BiNiO6Y2 (P21) | r2SCAN+U+rVV10 | total magnetization 0.00 μB per formula unit
ZrMo3Fe3Ge6 (Cmm2) | revTPSS (remark: not the ground state) | magnetic moment per formula unit 7.28 μB
Be2GeN2 (Cmc21) | r2SCAN | total magnetization per formula unit 0.00 Bohr magnetons
CaO5Pd2 (Cmcm) | r2SCAN | net magnetic moment 0.00 μB per formula unit
InNi5 (Cmmm) | HSE06 | magnetic moment 3.18 μB/formula unit
Pd4Ni5 (I4/m) | PBEsol (remark: another spin order may be lower) | total magnetic moment 4.78 μB/formula unit
CoTi (Pm-3m) | WC (remark: doubtful: the cell isn't fully relaxed) | total magnetic moment 0.00 μB per formula unit
ZrSe2S (P21/m) | HSE06+D3 | magnetic moment per formula unit 0.00 μB
MoNbSi2Y2 (P-4m2) | PBEsol (remark: doubtful: two programs disagree under PBEsol; another spin order may be lower) | magnetic moment per formula unit 0.73 μB
GaIn2N4Sc (Pmn21) | r2SCAN | magnetic moment per formula unit 0.00 μB
Cd3CuNaS4 (R3m) | r2SCANh | total spin moment per formula unit 0.00 μB
LaMnO6Sb (P312) | r2SCAN (remark: other calculations of this phase find no net moment) | total spin moment per formula unit 3.00 μB